Computed values

formula, space group, case, functional, remark, result
Ge2PtSe2Te2, C2/m, "sheet, 2 layers", rVV10, -, surface electron affinity (EA) 5.27 eV
Yb(110)/TbNiSb(110), -, -, r2SCAN+rVV10, this method failed a lab check: work of separation, work per unit area to separate the interface into two free surfaces 1.78 J/m²
InNa2AsIBr5, P1, -, DFT (PBEsol), -, formation energy -0.99 eV per atom
P2S5, C2/c, -, r2SCAN+rVV10, -, V_zz(P) -4.64 ×10²¹ V/m²; asymmetry parameter of the electric field gradient at P 0.09
InSbSe, Cm, at 600 kelvin, r2SCAN+rVV10, -, κ_ph ∥ a 0.46 W/m·K; lattice thermal conductivity along the b axis 3.0 W/m·K; c-axis lattice thermal conductivity 0.90 W/m·K
amorphous Hf0.7Zn0.3O1.7, -, -, r2SCAN+rVV10, a learned potential made the glass, specific heat capacity in the harmonic approximation at 100 K 0.134 kJ/(kg K); specific heat capacity in the harmonic approximation at 150 K 0.195 kJ/(kg K); specific heat capacity in the harmonic approximation at 200 K 0.242 kJ/(kg K); specific heat capacity in the harmonic approximation at 250 K 0.277 kJ/(kg K); specific heat capacity in the harmonic approximation at 300 K 0.303 kJ/(kg K); specific heat capacity in the harmonic approximation at 400 K 0.335 kJ/(kg K)
Zn2AuAg3, C2/m, -, r2SCAN meta-GGA, -, atomic volume 16.6 Å³/atom
MgPo, F-43m, -, r2SCAN meta-GGA, -, magnetic moment 0.00 μB/atom
Sc3S4, C2/m, -, r2SCAN meta-GGA, -, PDOS(E_F) of scandium 3d orbitals per eV per atom of Sc 0.78; PDOS(E_F) of sulfur 3p orbitals per eV per atom of S 0.048
titanite-type AlCaSiO4F, -, Si vacancy defect (VSi), HSE06 hybrid DFT, further charges may be stable, charge-state transition level (+2/+1) referenced to the VBM 2.15 eV; charge-state transition level (+2/+1) under the CBM 5.12 eV; charge-state transition level (+1/−2) referenced to the VBM 2.72 eV; charge-state transition level (+1/−2) under the CBM 4.55 eV
ZnGaInO4, P2/m, "Zn vacancy defect adjacent to N incorporated on the O sublattice (VZn–NO), alloy with ordered site occupancy", PBE0, N_O–v_Zn(+3) can rearrange into a lower defect; the host may rearrange around N_O–v_Zn(+3); N_O–v_Zn can rearrange into a lower defect; N_O(+4) may not be converged, complex binding energy for N_O^•••• + Vac_Zn′ → (N_O-Vac_Zn)^••• (positive = bound) 5.09 eV
Ag3GeS4, Pmn21, under uniaxial strain of -1% in the [001] direction, r2SCAN-L, -, calculated E_g 0.00 eV
Rh5La7, C2/m, -, r2SCAN meta-GGA, -, 450 nm reflectance 50 %; 550 nm reflectance 52 %; 633 nm reflectance 52 %; 650 nm reflectance 52 %
chalcopyrite AlAgSe2, -, "Al on the Se site (AlSe), at the defect's most favorable μ limit", r2SCAN with HSE06 band edges, -, defect formation energy at the valence band maximum (q = +2) 3.02 eV; defect formation energy at the valence band maximum (q = +1) 3.15 eV; defect formation energy at the valence band maximum (q = 0) 4.39 eV; defect formation energy at the valence band maximum (q = -1) 6.06 eV; defect formation energy at the valence band maximum (q = -2) 8.98 eV
Ga2AuAgS8, P-1, -, DFT-LDA, -, DOS near E_F (about ±0.4 eV) 0.387 states/eV per atom
MgInVO4, P4122, -, r2SCAN+U, -, AFM ordering temperature (T_N) 15 K; magnetic ordering temperature in the mean-field approximation 81 K; Curie-Weiss temperature θ_CW -92 K; bandwidth of the spin-wave dispersion 21 meV; fastest spin-wave speed 6.6 km s⁻¹; slowest magnon speed 2.3 km s⁻¹